Simulation summary

MnPb [P2_13, no. 198] / r²SCAN (remark: another spin order may be lower) / magnetic moment per formula unit: 3.64 μB
Co4GeMn2Sb [R-3m, no. 166] / LDA (VWN) (remark: another spin order may be lower) / magnetic moment: 10.43 μB/formula unit
BaC2Mn2 [I4/mmm, no. 139] / LDA (remark: other calculations of this phase find no net moment) / total spin moment: 1.51 μB/formula unit
A15 Nb3Sn [Pm-3n] / vdW-DF3-opt2 / magnetic moment per formula unit: 0.00 μB
Mn2Sb2Yb [P-3m1, no. 164] / HSE (remark: not the ground state) / total spin moment: 9.98 μB per formula unit
Al2K2O7Sb2 [R-3m, no. 166] / r²SCAN / total spin moment per formula unit: 0.00 μB
Co2HfIn2Ni2Zr [P-4m2, no. 115] / BEEF-vdW (remark: another spin order may be lower) / magnetic moment: 2.03 μB/formula unit
L10 AgAu [P4/mmm] / r²SCAN / total spin moment per formula unit: 0.00 μB
F6Mn2Na [Pc, no. 7] / r2SCAN+U (remark: the magnetic order is undecided) / total magnetic moment: 9.0 μB per formula unit
FeZr24W7N48 [Cm] / r²SCAN (remark: the magnetic order is undecided) / magnetic moment: 2.00 μB/formula unit
Mn2Ni9Pt [P-3m1, no. 164] / r²SCAN (remark: another spin order may be lower) / net moment: 13.93 μB/formula unit
Bi2Ca2OSr2 [I4/mmm, no. 139] / HSE / magnetic moment per formula unit: 0.00 μB
HP-bismuth oxide / r2SCAN+rVV10 / total spin moment: 0.00 μB per formula unit
Ca2Sb [I4/mmm, no. 139] / r²SCAN / magnetic moment: 0.00 μB per formula unit
κ-BHf9Re4 / r²SCAN / magnetic moment: 0.00 μB per formula unit
FeGaMn3S6 [P3m1, no. 156] / r²SCAN / net magnetic moment: 0.00 μB per formula unit